Computed values

When Sc₂NiZn (space group P4/mmm) is calculated with DFT (PBEsol), the unit cell volume is 66.38 Å³, the number of formula units Z is 1 and the volume per atom is 16.59 Å³.
When LiRh₆P₄ (space group P6̄m2) is calculated with DFT (r2SCAN), the unit cell volume (Z = 1) is 149.4 Å³.
We ran PET-OMat-S (machine-learned potential) on RhRu2Al3 (space group P4/mmm) and found that its unit cell volume (6 atoms) is 81.23 Å³.
When AgAsSe (space group P3̄m1) is calculated with OFR2, the unit cell volume is 151.1 Å³ and the number of atoms in the cell is 6.
We ran DFT (r2SCAN) on Ce2GeSi (space group P21/m) and found that its unit cell volume is 200.9 Å³, its number of atoms in the cell is 8 and its volume per atom is 25.11 Å³.
We ran DFT (PBEsol) on K₂Li₂SeTe (space group P4mm) and found that its unit cell volume (6 atoms) is 157.6 Å³ and its volume per atom is 26.26 Å³.
When GaAsO₄ (space group C222₁) is calculated with DFT (r2SCAN), the unit cell volume (24 atoms) is 355.2 Å³.
We ran r²SCAN+U on MgAlCrO4 (space group P4122) and found that its unit cell volume is 272.4 Å³ and its number of atoms in the cell is 28.
When Fe₁₃Sn₃ (space group Pm3̄m) is calculated with DFT (r2SCAN), the unit cell volume (Z = 1) is 213.2 Å³ and the volume per atom is 13.32 Å³.
When LiBa₂Zn₁₆ (space group R3m) is calculated with r²SCAN+rVV10, the unit cell volume (hexagonal axes) is 983.8 Å³ and the number of formula units Z is 3.
When Co2GaAl (space group P4/mmm) is calculated with DFT (PBEsol), the unit cell volume is 45.97 Å³ and the number of atoms in the cell is 4.
We ran PET-OMat-S (machine-learned potential) on PtPdTi2Ge4 (space group Pm) and found that its unit cell volume (8 atoms) is 135.9 Å³ and its volume per atom is 16.98 Å³.
We ran DFT (LDA) on NdZnSbO (space group P4/nmm) and found that its unit cell volume (Z = 2) is 153.1 Å³ and its volume per atom is 19.14 Å³.
When RbAgCdTe2 (space group Cccm) is calculated with HSE06+D3, the unit cell volume is 602.6 Å³ and the number of atoms in the cell is 20.
When Ni₂Te₂BrCl (space group Pmm2) is calculated with r²SCAN+rVV10, the unit cell volume is 134.8 Å³, the number of formula units Z is 1 and the volume per atom is 22.46 Å³.
We ran r²SCAN+rVV10 on Cu2CdSiSe4 (space group Pmn21) and found that its unit cell volume is 353.6 Å³ and its number of atoms in the cell is 16.
When HfCrTiN₃ (space group P3m1) is calculated with MACE-MPA-0 (machine-learned potential) (remark: not the ground state), the unit cell volume is 58.66 Å³, the number of formula units Z is 1 and the volume per atom is 9.777 Å³.
We ran r²SCAN+rVV10 on Zr₃C₂ (space group R3̄m) and found that its unit cell volume (hexagonal axes, 15 atoms) is 237.3 Å³ and its volume per atom is 15.82 Å³.
We ran DFT (PBEsol) on NiGe (space group P4/nmm) and found that its unit cell volume (Z = 2) is 51.16 Å³.
When CdZn₂Te₃ (space group P3m1) is calculated with bond-order (force field), the unit cell volume is 176.8 Å³ and the number of atoms in the cell is 6.
When Ba3Ca5Cd2 (space group P1) is calculated with DFT (r2SCAN), the unit cell volume (10 atoms) is 429.0 Å³.
We ran DFT (PBEsol) on RuPt₆Ag₃ (space group P3m1) and found that its unit cell volume (10 atoms) is 152.6 Å³ and its volume per atom is 15.26 Å³.
When Hf₂Ni₉Sn (space group P4/mmm) is calculated with DFT (PBEsol), the unit cell volume is 149.2 Å³ and the number of formula units Z is 1.
We ran DFT (r2SCAN) on BaLaAuTe3 (space group P21/m) (remark: doubtful: this method may have relaxed the cell to another structure than the given one) and found that its unit cell volume (12 atoms) is 435.6 Å³.